Simulation summary

PbPtCd2Sr (No. 107); LDA; calculated band-gap energy: 0.00 eV
Y4O4Te3 (No. 38); r²SCAN; electron effective mass: 0.28 m_e